Simulation summary

Compound  Space group  Theory  Remark  Result
RuRh4Ti5  P4/mmm  SevenNet-0 (machine-learned potential)  doubtful: it relaxed to a cell whose proportions differ from the given one's by over 8%  volume of the conventional unit cell (Z = 1) 150.1 Å³
SiSSe  Pc  DFT (LDA)  -  cell volume V 271.0 Å³; number of atoms in the cell 12